Simulation summary

According to optB88-vdW, tetragonal rutile O2Sn has a volume of the conventional unit cell of 76.49 Å³ and a number of formula units Z of 2. According to r2SCAN, cubic H6HoLuTc (space group #216) has a volume of the conventional unit cell (Z = 4) of 343.8 Å³ and a volume per atom of 9.550 Å³. At the PET-OMat-S (machine-learned potential) level, orthorhombic LiRb2Te3 (space group #63) shows a volume of the conventional unit cell (Z = 4) of 1067 Å³. At the r2SCAN+SOC level, tetragonal Mo2Si8WZr (space group #123) shows a volume of the conventional unit cell of 169.1 Å³, a number of atoms in the cell of 12 and a volume per atom of 14.09 Å³. According to r2SCAN, SrY2O4 (space group Pnma) has a volume of the conventional unit cell of 409.6 Å³ and a number of formula units Z of 4. According to PBEsol, tetragonal ordered Cd0.2Zn0.8Te (space group #119) has a volume of the conventional unit cell of 581.7 Å³, a number of atoms in the cell of 20 and a volume per atom of 29.09 Å³. At the PBE0 level, rhombohedral HgSeTeZn (space group #160) shows a volume of the conventional unit cell (hexagonal axes) of 347.6 Å³, a number of formula units Z of 3 and a volume per atom of 28.96 Å³. At the PBEsol level, trigonal Cl6MgSbTl (space group #149) shows a volume of the conventional unit cell of 266.7 Å³ and a number of atoms in the cell of 9. At the PBE level, hexagonal CW (space group #187) shows a volume of the conventional unit cell (2 atoms) of 21.07 Å³. According to PET-OMat-S (machine-learned potential), monoclinic AuHf3TiZn (space group #8) has a volume of the conventional unit cell of 232.0 Å³ and a number of formula units Z of 2. According to r2SCAN, B2 PdZn has a volume of the conventional unit cell of 27.84 Å³, a number of formula units Z of 1 and a volume per atom of 13.92 Å³. According to HSE06, tetragonal MnO6Sn2 (space group #136) has a volume of the conventional unit cell (18 atoms) of 198.5 Å³ and a volume per atom of 11.03 Å³. According to LDA, MgHg3Se4 (space group R3m) has a volume of the conventional unit cell (hexagonal axes) of 661.5 Å³ and a number of formula units Z of 3. According to EAM (force field), tetragonal CoPt7 (space group #139) (remark: not the ground state) has a volume of the conventional unit cell (16 atoms) of 231.9 Å³. According to LDA, BaTaO3 (space group Pm-3m) has a volume of the conventional unit cell of 66.23 Å³ and a number of atoms in the cell of 5. According to PBEsol, cubic Mo (space group #229) has a volume of the conventional unit cell of 30.72 Å³ and a number of atoms in the cell of 2. At the r2SCAN level, trigonal Au2ScSi2Y (space group #156) shows a volume of the conventional unit cell (6 atoms) of 114.3 Å³. According to r2SCAN, tetragonal ordered Hf0.5Ti0.5Au5Zn4 (space group #139) has a volume of the conventional unit cell of 646.0 Å³ and a number of atoms in the cell of 40. At the r2SCAN level, orthorhombic Fe4MnNi (space group #38) (remark: doubtful) shows a volume of the conventional unit cell of 143.8 Å³ and a number of atoms in the cell of 12. According to PBEsol, tetragonal ordered TaVSi2As0.5P1.5 (space group #107) has a volume of the conventional unit cell (24 atoms) of 339.8 Å³. According to HSE06, orthorhombic CaSrTe3Zn (space group #63) has a volume of the conventional unit cell (24 atoms) of 774.0 Å³. According to PBEsol, Ga6Se7 (space group P21/m) has a volume of the conventional unit cell of 549.5 Å³ and a number of formula units Z of 2. At the r2SCAN+rVV10 level, rhombohedral KTe3V2 (space group #166) shows a volume of the conventional unit cell (hexagonal axes, 18 atoms) of 493.4 Å³. At the r2SCAN+rVV10 level, rhombohedral F8SSi (space group #146) shows a volume of the conventional unit cell (hexagonal axes) of 424.8 Å³, a number of formula units Z of 3 and a volume per atom of 14.16 Å³. According to r2SCAN, monoclinic AlF4Na (space group #14) has a volume of the conventional unit cell (Z = 2) of 136.8 Å³. According to LAK, tetragonal CsO2Sc (space group #129) has a volume of the conventional unit cell (8 atoms) of 158.8 Å³. According to PBEsol, monoclinic AgS3ScSeTi (space group #12) has a volume of the conventional unit cell of 574.1 Å³ and a number of formula units Z of 4. At the r2SCAN level, orthorhombic GaIn2N3 (space group #44) shows a volume of the conventional unit cell (Z = 2) of 169.5 Å³ and a volume per atom of 14.13 Å³. According to r2SCAN, rhombohedral AgAl6La2Si4 (space group #166) has a volume of the conventional unit cell (hexagonal axes, Z = 3) of 819.4 Å³. According to r2SCAN, hexagonal Mg6Sc2Zr (space group #191) has a volume of the conventional unit cell (9 atoms) of 206.4 Å³ and a volume per atom of 22.93 Å³. According to PBE, tetragonal Eu3N4O3Ta2 (space group #139) has a volume of the conventional unit cell (Z = 2) of 335.8 Å³ and a volume per atom of 13.99 Å³. At the MACE-MPA-0 (machine-learned potential) level, Mo6CuPt (space group Pm-3) shows a volume of the conventional unit cell (8 atoms) of 123.6 Å³.